Calculated properties

Compound	Symmetry	Method	Remark	Result
amorphous Si40La37Al23 oxide	-	r2SCAN	a learned potential made the glass	static dielectric constant 11.580
PdTh$_{2}$Se$_{4}$	Fdd2	r2SCAN+rVV10	-	energy above hull 0.0 meV/atom; cohesive energy 5.75 eV/atom; density 8.27 g/cm³; formation energy with spin-orbit coupling -1.753 eV/atom